- Sm2Ti2O5S2 (I4/mmm): GGA-PBEsol energy of formation -2.98 eV/atom
- La2MgAg3Sn4 (P-4m2): r²SCAN unscreened plasma energy of free electrons 3.79 eV, least unscreened plasma energy over polarisations 1.48 eV, lowest plasmon 12.15 eV, sunlight absorbed by an opaque piece 44 %, daylight through a 10 nm film 23 %, width of hyperbolic range 0.14 eV